Calculated properties

Cr2RuSb6 (space group I4/mmm) / r²SCAN+rVV10 / cell volume V: 416.2 Å³ / number of atoms in the cell: 18 / volume per atom: 23.12 Å³
Na3AgIn4S8 (space group R-3m, #166) / DFT (PBE) / cell volume V (hexagonal axes, 48 atoms): 1010 Å³
CsMg4Bi3 (space group P4/mmm, #123) / HSEsol / cell volume V: 262.4 Å³ / number of atoms in the cell: 8 / volume per atom: 32.80 Å³
Al2PSb (space group P3m1) / r2SCAN meta-GGA / cell volume V: 98.91 Å³ / number of formula units Z: 1 / volume per atom: 24.73 Å³
CuGa2Te4 (space group Fmm2, #42) / DFT (PBEsol) / cell volume V: 786.6 Å³ / number of formula units Z: 4 / volume per atom: 28.09 Å³
Zr2Ag2GaAl (space group P-6m2, #187) / DFT (PBEsol) / cell volume V (6 atoms): 107.7 Å³
ordered Cs0.5Li0.5F (space group C2/c, #15) / r2SCAN meta-GGA / cell volume V (32 atoms): 566.1 Å³
ReMoO6 (space group Pmm2, #25) / MACE-MPA-0 (machine-learned potential) / cell volume V: 112.4 Å³ / number of atoms in the cell: 8
Hf3VP4 (space group P3m1, #156) / r2SCAN meta-GGA / cell volume V: 137.8 Å³ / number of formula units Z: 1 / volume per atom: 17.22 Å³
TaPtGa (space group F-43m) / DFT (PBEsol) / cell volume V (Z = 4): 214.9 Å³
Sr2HoNbO6 (space group I4/m, #87) / r2SCAN meta-GGA / cell volume V (20 atoms): 280.8 Å³
OsS2 (space group Pnnm) / DFT (PBE) / cell volume V (6 atoms): 94.68 Å³
Au6GaBi (space group Pmm2, #25) / DFT (PBEsol) / cell volume V: 150.9 Å³ / number of formula units Z: 1 / volume per atom: 18.86 Å³
Ta5Ru (space group Cmmm, #65) / HSE06 hybrid DFT / cell volume V: 204.8 Å³ / number of formula units Z: 2 / volume per atom: 17.07 Å³
SrBi2O6 (space group P-31m, #162) / r2SCAN meta-GGA / cell volume V: 145.0 Å³ / number of formula units Z: 1
TiMo2Ni (space group R-3m) / r2SCAN meta-GGA / cell volume V (hexagonal axes): 177.1 Å³ / number of atoms in the cell: 12 / volume per atom: 14.76 Å³
Au3Cu3In2Sn (space group P3m1, #156) / PBE+D3(BJ) / cell volume V: 164.7 Å³ / number of formula units Z: 1
ZrIrSi (space group Pnma, #62) / r2SCAN meta-GGA / cell volume V (12 atoms): 192.4 Å³
Co (space group Pm-3n, #223) / DFT-LDA / cell volume V: 81.88 Å³ / number of atoms in the cell: 8 / volume per atom: 10.23 Å³
Pt4AlSi (space group P4/nmm, #129) / DFT (PBEsol) / cell volume V: 186.0 Å³ / number of formula units Z: 2
Hf3Cr3B (space group Fd-3m, #227) / DFT (PBE) / cell volume V: 1763 Å³ / number of formula units Z: 16 / volume per atom: 15.74 Å³
YIn3N4 (space group Pm-3m, #221) / SevenNet-0+D3(BJ) (machine-learned potential) / cell volume V: 106.4 Å³ / number of formula units Z: 1 / volume per atom: 13.30 Å³
CoNi6Cu5 (space group Immm, #71) / PET-OMat-S (machine-learned potential) / cell volume V: 267.4 Å³ / number of formula units Z: 2 / volume per atom: 11.14 Å³
Pt2CuB (space group Immm, #71) / r2SCAN meta-GGA / cell volume V: 198.9 Å³ / number of formula units Z: 4 / volume per atom: 12.43 Å³
W2MoSi6 (space group Immm, #71) / PET-OMat-S (machine-learned potential) / cell volume V (Z = 2): 245.6 Å³
KNdO2 (space group R-3m, #166) / r2SCAN meta-GGA / cell volume V (hexagonal axes, 12 atoms): 212.6 Å³
SrAlO3 (space group Pm-3m, #221) / r2SCAN meta-GGA / cell volume V (5 atoms): 54.74 Å³
Al2Te3 (space group Cc, #9) / SevenNet-l3i5 (machine-learned potential) / cell volume V: 662.1 Å³ / number of formula units Z: 4
MgTiRhIn (space group F-43m, #216) / DFT (PBEsol) / cell volume V: 261.8 Å³ / number of atoms in the cell: 16
TmCrF6 (space group Fm-3m, #225) / r²SCAN+U / cell volume V (32 atoms): 523.5 Å³
AlRuGa (space group Cmcm, #63) / WC / cell volume V (12 atoms): 167.5 Å³ / volume per atom: 13.96 Å³
MgIn2AlSn2 (space group Ibam) / r2SCAN meta-GGA / cell volume V (Z = 4): 602.2 Å³